Calculated properties

| formula | symmetry | case | functional | calculated min. direct gap [eV] | experiment |
|---|---|---|---|---|---|
| rhombohedral BaTiO3 | R3m | at 15 GPa | SCAN0 | 4.476 | BaTiO3 (P4mm) at ambient pressure: smallest direct gap = 3.05 eV (298 K, optical absorption) |